Q: What does r2SCAN give for Li1 O3 Pb1 Rb1 (P21/m)?
A: The energy above the ground-state hull is 0.0 meV atom⁻¹, the atomization energy per atom is 3.75 eV atom⁻¹, the ρ is 6.04 g/cm^3 and the ΔEf with SOC is -1.433 eV atom⁻¹.

Task: estimate the r2SCAN result for Bi1 Li5 S4 (Immm).
Answer: energy above the ground-state hull 53 meV atom⁻¹, atomization energy per atom 3.39 eV atom⁻¹, ρ 3.23 g/cm^3 and ΔEf with SOC -1.156 eV atom⁻¹

Q: What does r²SCAN+rVV10 give for C12H12F6N4Si (P-1)?
A: The energy above the ground-state hull is 191 meV atom⁻¹, the atomization energy per atom is 5.01 eV atom⁻¹ and the ρ is 1.89 g/cm^3.

Q: What does r2SCAN give for NiPdCu (I4mm)?
A: The energy above the ground-state hull is 110 meV atom⁻¹, the atomization energy per atom is 4.19 eV atom⁻¹ and the ρ is 10.18 g/cm^3.